Computed values

r2SCAN gives Ge4 Hf3 Sb4 Zr1 (I4mm) a lattice parameter along the a axis of 5.384 Å, a lattice constant c of 17.25 Å, a D_calc of 9.328 g/cm³, a mean nearest-neighbour distance of 2.832 Å, a d_min(Hf–first shell) of 2.865 Å and a longest Hf bond length in the first coordination shell of 3.144 Å.

HSE06 predicts that AlCrO3 (R3c) has a mean atomic volume of 9 Å^3/atom.

r²SCAN+U predicts that SrMgVF6 (P-31c) (at 600 K) has a median free path of the heat carriers of 11 nm, a v_median of heat-carrying phonons of 2.7 km s⁻¹ and a median phonon lifetime (heat-carrying modes) of 3.7 ps.

r2SCAN gives Ag1 Bi1 Cu4 (F-43m) a D(E_F) of 0.16 per eV per atom.